Computed values

TiSn4Se10 (C2/m) by HSE06+D3 => cell volume 777.2 Å³, number of atoms in the cell 30, volume per atom 25.91 Å³
Zn2P2S6 (C2/c) by r2SCAN+rVV10 => unit cell volume (Z = 16) 3547 Å³